HfZnP in #15 by r2SCAN+rVV10 => volume of the conventional unit cell 2400 Å³, number of atoms in the cell 144, volume per atom 16.67 Å³
Sc₃GaN₄ in #139 by DFT (PBEsol) => volume of the conventional unit cell 173.5 Å³, number of formula units Z 2
Ba₂PtSiO₆ in #19 by r2SCAN meta-GGA => volume of the conventional unit cell 600.4 Å³, number of atoms in the cell 40
Sc₃Zr₃Ni₂ in #26 by r2SCAN meta-GGA => volume of the conventional unit cell (Z = 2) 326.9 Å³
Na₂AgCoCl₆ in #164 by PET-OMat-S (machine-learned potential) => volume of the conventional unit cell 269.9 Å³, number of formula units Z 1, volume per atom 26.99 Å³
Mg₂LaPd in #63 by r2SCAN meta-GGA => volume of the conventional unit cell 380.5 Å³, number of formula units Z 4
CsRbPb₂Br₆ in #123 by MACE-MPA-0+D3(BJ) (machine-learned potential) => volume of the conventional unit cell 416.5 Å³, number of formula units Z 1, volume per atom 41.65 Å³
LiAl(PO₄)(OH) in #2 by r2SCAN meta-GGA => volume of the conventional unit cell (Z = 2) 160.7 Å³, volume per atom 8.930 Å³
Cs₂MgSiTe₄ in #121 by TPSS => volume of the conventional unit cell 625.1 Å³, number of formula units Z 2
Ir₄Cd₃Si in #69 by HSE12s => volume of the conventional unit cell 492.9 Å³, number of atoms in the cell 32, volume per atom 15.40 Å³
Ru4Co2CuNiAl4 in C2/m by DFT (PBE) => volume of the conventional unit cell (24 atoms) 306.5 Å³, volume per atom 12.77 Å³
Ba₃Au₄Se₄F₂ in #121 by r2SCAN+rVV10 => volume of the conventional unit cell 633.6 Å³, number of formula units Z 2
MgFe₂As₂ in #11 by r2SCAN meta-GGA => volume of the conventional unit cell (10 atoms) 187.6 Å³, volume per atom 18.76 Å³
Cu₂ZnTiS₄ in #82 by DFT (PBEsol) => volume of the conventional unit cell 293.6 Å³, number of formula units Z 2, volume per atom 18.35 Å³
SrMo₂O₄ in #1 by r2SCAN meta-GGA => volume of the conventional unit cell (14 atoms) 181.6 Å³, volume per atom 12.97 Å³
orthorhombic Ti₃Sn by DFT (PBE) => volume of the conventional unit cell 289.6 Å³, number of atoms in the cell 16, volume per atom 18.10 Å³